{"formula": "RuTbAsO", "sg": "P4/nmm", "xc": "r2SCAN meta-GGA", "bare Drude plasma energy [eV]": 2.81, "lowest principal unscreened plasma frequency [eV]": 0.40, "lowest plasmon energy ħω_pl [eV]": 16.99, "fraction of incident sunlight absorbed by an opaque specimen [%]": 60, "T_vis of a 10 nm film [%]": 25, "hyperbolic spectral bandwidth Δ(ħω) [eV]": 0.34}
{"formula": "Co₂Y₂Ge₂C", "sg": "C2/m", "xc": "r2SCAN meta-GGA", "first-neighbor distance r(Co–C) [Å]": 1.76, "first-neighbor distance r(Co–Ge) [Å]": 2.36, "first-neighbor distance r(Y–C) [Å]": 2.58}